DFT results

We ran r2SCAN meta-GGA on a (105)-oriented K2NbO3F surface in I4mm, No. 107 and found that its surface energy is 0.64 J/m². We ran r2SCAN meta-GGA on a (001)-oriented ZrZnGe2 surface in P4/nmm, No. 129 and found that its surface energy is 1.24 J/m². When the (310) surface of Nb15Al3Sn2 in P42/m is calculated with r2SCAN meta-GGA, the surface energy is 2.26 J/m². When a (010)-oriented Ag2CdSiS4 surface in Pmn21, No. 31 is calculated with r²SCAN+rVV10, the surface energy is 0.35 J/m². We ran r2SCAN meta-GGA on a (0001)-oriented Zr5CuBi3 surface in P63/mcm, No. 193 (outermost layer half a plane of Zr2Cu, subsurface Zr3Bi3) and found that its surface energy is 1.29 J/m². When a (10-10)-oriented Mg3N2 surface in P63/mmc, No. 194 (film thickness 6.0 Å) is calculated with HSE12 (remark: doubtful: it includes the strain energy of another functional's geometry), the surface energy is 1.35 J/m². We ran r2SCAN meta-GGA on the (100) surface of Sr3Ag4In4 in Immm (ending in Sr3Ag4In4 over Sr3Ag4In4) and found that its surface energy is 0.76 J/m². When a (110)-oriented CsSbS2 surface in P21/c, No. 14 (outermost layer Cs, subsurface S) is calculated with r²SCAN+rVV10, the surface energy is 0.24 J/m².